Simulation summary

With mBJ, we obtain for monoclinic Ge2C3 [C2/m] a median of the optical transition energies of 5.910 eV.
Calculations on hexagonal GaSr3Na3As4 [P63mc] with r2SCAN+rVV10 yield a modulus of rigidity of 24.1 GPa, a Young modulus of 59.7 GPa, a ν of 0.24, a ρ_calc of 3.91 g/cm³, a bulk modulus of 37.8 GPa and a universal anisotropic index of 0.03.
With r2SCAN+rVV10, we obtain for orthorhombic AlHg2CuTe4 [Pmn21] a bulk modulus of 49 GPa.
Calculations on rhombohedral lead metaniobate [R3] with r²SCAN (remark: has imaginary modes; without LO-TO splitting) yield a highest-frequency Γ mode without LO–TO splitting of 917 cm⁻¹.